DFT results

monolayer PtTe2 on VSe2
functional: r²SCAN+rVV10
rigid work of separation: 0.317 J m-2
interfacial spacing: 3.353 Å
work function Φ of the contact: 5.220 eV
vacuum-level shift ΔE_vac upon sheet adsorption: -0.503 eV

ML ZrSe3 contacted by Bi (0001)
functional: r²SCAN+rVV10
remark: the sheet didn't stay whole
rigid work of separation: 0.562 J m-2
interfacial spacing: 2.87 Å
work function Φ of the contact: 4.21 eV
vacuum-level shift ΔE_vac upon sheet adsorption: 1.24 eV

monolayer GeS on Al(100)
functional: r²SCAN+rVV10
rigid work of separation: 0.569 J m-2
interfacial spacing: 2.73 Å
work function Φ of the contact: 4.43 eV
vacuum-level shift ΔE_vac upon sheet adsorption: -0.198 eV

monolayer PdSe2 on Au(100)
functional: r²SCAN+rVV10
rigid work of separation: 0.983 J m-2
interfacial spacing: 2.444 Å
work function Φ of the contact: 5.166 eV
vacuum-level shift ΔE_vac upon sheet adsorption: -0.589 eV

ML SnSe2 contacted by RhTe2
functional: r²SCAN+rVV10
rigid work of separation: 0.340 J m-2
interfacial spacing: 3.06 Å
work function Φ of the contact: 5.18 eV
vacuum-level shift ΔE_vac upon sheet adsorption: 0.00397 eV

ML GaSe contacted by Re (0001)
functional: r²SCAN+rVV10
rigid work of separation: 1.048 J m-2
interfacial spacing: 2.497 Å
work function Φ of the contact: 5.038 eV

monolayer SnS on ZrTe2
functional: r²SCAN+rVV10
rigid work of separation: 0.315 J m-2
interfacial spacing: 3.324 Å
work function Φ of the contact: 5.019 eV
vacuum-level shift ΔE_vac upon sheet adsorption: -0.223 eV

ML WSe2 contacted by Cr (100)
functional: r²SCAN+rVV10
rigid work of separation: 1.69 J m-2
interfacial spacing: 2.39 Å
work function Φ of the contact: 4.17 eV
vacuum-level shift ΔE_vac upon sheet adsorption: -0.0616 eV

ML WSSe (S side down) contacted by ZrSiTe
functional: r²SCAN+rVV10
rigid work of separation: 0.289 J m-2
interfacial spacing: 3.498 Å
work function Φ of the contact: 4.907 eV
vacuum-level shift ΔE_vac upon sheet adsorption: -0.643 eV

ML SnS2 contacted by In (101)
functional: r²SCAN+rVV10
rigid work of separation: 0.580 J m-2
interfacial spacing: 2.74 Å
work function Φ of the contact: 3.94 eV
vacuum-level shift ΔE_vac upon sheet adsorption: 1.15 eV

ML SnSe2 contacted by Sb (01-12)
functional: r²SCAN+rVV10
rigid work of separation: 0.363 J m-2
work function Φ of the contact: 4.355 eV

monolayer PbI2 on TiN(100)
functional: r²SCAN+rVV10
rigid work of separation: 0.375 J m-2
interfacial spacing: 3.27 Å
work function Φ of the contact: 2.84 eV
vacuum-level shift ΔE_vac upon sheet adsorption: 0.622 eV